{"formula": "tetragonal Sn3InIr4Y2", "sg": "P-4m2, #115", "xc": "r²SCAN", "plasma frequency [eV]": 3.73, "√⟨v_F²⟩ [×10⁵ m/s]": 4.18, "electrical resistivity times electron MFP [×10⁻¹⁶ Ω m²]": 16.5, "minimum plasma energy ħω_p [eV]": 2.94, "ħω_p (max) [eV]": 4.07, "ρλ along the most favorable axis [×10⁻¹⁶ Ω m²]": 14.5}
{"formula": "Mg3Ta2O8", "sg": "C2/c", "xc": "r²SCAN", "conduction-band effective mass [m₀]": 8.60}
{"formula": "La9ScIn2", "sg": "P4/mmm", "xc": "r²SCAN", "unsigned quadrupole coupling constant (QCC) of In [MHz]": 31.7, "highest-frequency In NQR line [MHz]": 5.29}
{"formula": "C22H14", "sg": "P21", "case": "N on C's site, site 2a at 0.4 0.46 0.58, in equilibrium with the phases into which the crystal would decompose", "xc": "r2SCAN+rVV10 with HSE06 band edges", "formation energy ΔEf with the Fermi level at the center of the bandgap [eV]": 1.40}
{"formula": "trigonal Hf2NaN3", "sg": "P-3m1, #164", "case": "biaxial ε∥ = +0.5%, (0001) plane", "xc": "HSE06", "min. optical phonon freq. at Γ (imag. as negative) [cm⁻¹]": 69.36}
{"formula": "triclinic C12H20N10O6Zn", "sg": "P-1, #2", "xc": "r2SCAN+rVV10", "elastic constant C45 [GPa]": -4.2, "elastic constant C46 [GPa]": -1.3, "elastic constant C56 [GPa]": 1.4}
{"formula": "monoclinic CeRb2Se3", "sg": "C2/m, #12", "xc": "HSE06", "computed band gap Eg [eV]": 1.91}
{"formula": "orthorhombic PdSrP2O7", "sg": "Imma, #74", "xc": "r²SCAN", "B0 [GPa]": 70}
{"formula": "monoclinic yttrium sesquioxide (Y2O3)", "sg": "P21/m, #11", "xc": "HSE06", "computed minimum direct band gap [eV]": 4.34, "computed band-gap energy (incl. SOC) [eV]": 4.34, "measured": "Y2O3 (Ia-3): band gap = 5.5 eV; Y2O3 (cubic, Ia-3): band gap = 5.6 eV"}
{"formula": "monoclinic ZnGe2F6", "sg": "C2/c, #15", "xc": "r²SCAN", "slope of Eg versus pressure [meV/GPa]": -99.4, "computed band-gap deformation potential dE_g/d ln V [eV]": 1.88, "computed slope of the minimum direct gap vs. ln(V/V0) [eV]": 0.80, "bulk modulus B [GPa]": 18.9}
{"formula": "rhombohedral Hg4Mg2CeLa", "sg": "R-3m, #166", "xc": "r²SCAN", "computed band-gap energy (incl. SOC) [eV]": 0.00}
{"formula": "tetragonal Ga2ZnAuY", "sg": "I-4m2, #119", "xc": "r²SCAN", "unscreened Drude plasma energy [eV]": 5.98, "minimum unscreened plasma energy over polarizations [eV]": 5.53, "lowest bulk plasmon energy [eV]": 13.47, "−Re(ε)/Im(ε) at a wavelength of 633 nm": 0.04, "total solar absorptance of an opaque surface [%]": 40, "visible light transmission (VLT) through a 10 nm film [%]": 31}
{"formula": "monoclinic GaTeI7", "sg": "Pc, #7", "xc": "r2SCAN+rVV10", "computed minimum direct band gap with spin-orbit coupling [eV]": 1.84}
{"formula": "rhombohedral ordered Rb0.5K0.5H", "sg": "R3m, #160", "xc": "r²SCAN", "remark": "doubtful", "orientationally averaged effective hole mass (harmonic average) [m₀]": 1.184}
{"formula": "K2MgBeP2", "sg": "Ibam", "xc": "r2SCAN+rVV10 shifted to the HSE06 gap", "computed absorption onset relative to the band gap [eV]": 0.40, "threshold energy for direct absorption of 10 per micrometer [eV]": 3.36, "direct absorption coefficient at 589 nm [per μm]": 0.00, "limiting efficiency of a 0.5-micrometre-thick solar cell based on the direct absorption spectrum [%]": 7.0}
{"formula": "monoclinic HgCu2SiTeS3", "sg": "Cm, #8", "case": "evaluated at temperature T = 300 K", "xc": "r²SCAN", "third-order anharmonic force in classically sampled thermal configurations as a percent of the harmonic force": 22, "% of heat-carrying phonon scattering from 4ph processes": 33, "off-diagonal contribution to lattice thermal conductivity in percent": 12}
{"formula": "monoclinic UY2Na3Te6", "sg": "C2/m, #12", "xc": "r2SCAN+rVV10", "U-projected spin moment magnitude from a calculation with spin-orbit coupling [Bohr magnetons]": 2.64}
{"formula": "a-As18Sb22Se60 (at.%)", "xc": "r2SCAN+rVV10", "remark": "a learned potential made the glass; this method failed its lab check; its conductivities tend to be low", "AF thermal conductivity at 100 K [W m-1 K-1]": 0.144, "AF thermal conductivity at 150 K [W m-1 K-1]": 0.153, "AF thermal conductivity at 200 K [W m-1 K-1]": 0.156, "AF thermal conductivity at 250 K [W m-1 K-1]": 0.158, "AF thermal conductivity at 400 K [W m-1 K-1]": 0.160, "AF thermal conductivity at 500 K [W m-1 K-1]": 0.160}
{"formula": "tetragonal CdBeSi2P4", "sg": "I-4, #82", "xc": "r²SCAN", "me* in the ab plane [m₀]": 0.54, "conduction-band effective mass along c [m₀]": 0.35}
{"formula": "tetragonal Sr6N2Po3", "sg": "I4/mmm, #139", "xc": "r2SCAN+rVV10", "dNN(Sr–N) [Å]": 2.35, "dNN(Sr–Po) [Å]": 3.45}
{"formula": "TlNpSnCl6", "sg": "P-31c", "xc": "r2SCAN+U", "E_hull [meV per atom]": 69, "mass density [g cm⁻³]": 4.12}
{"formula": "scheelite-type ScVO4", "sg": "I41/a", "case": "+0.75% biaxial strain in the (001) plane", "xc": "r²SCAN", "strain energy [meV per atom]": 1.258, "mean in-plane normal stress in the tension-positive convention [GPa]": 2.550}
{"formula": "monoclinic Mo4W5", "sg": "C2/m, #12", "xc": "PBEsol", "volume per atom [Å³ per atom]": 15.5}
{"formula": "C8H8N2O3", "sg": "P-1", "xc": "r2SCAN+rVV10", "number of electrons in occupied 2p states per N atom": 3.6, "mean energy of the filled nitrogen 2p states measured from the valence band edge [eV]": -6.28}